Calculated properties

With Boltzmann equation in r2SCAN+U, we obtain for InMoO<sub>4</sub> (space group Cmmm, #65) (remark: without scattering by spins) a r2SCAN+U Boltzmann-transport phonon thermal conductivity anisotropy factor (highest/lowest direction) at T = 300 K of 2.87, a smallest principal value of the lattice thermal conductivity tensor at 300 K from the Boltzmann transport equation with r²SCAN+U of 9.74 W/(m·K) and an average lattice thermal conductivity at 300 K (r2SCAN+U) of 17.31 W/(m·K).